{"compound": "silver indium titanium telluride (Ag3InTiTe4)", "space_group": "P-43m", "method": "r²SCAN+rVV10", "E_f [eV/atom]": -0.27}
{"compound": "magnesium indium fluoride (MgIn2F4)", "space_group": "I4/mmm", "method": "r2SCAN meta-GGA", "E_f [eV/atom]": -2.60}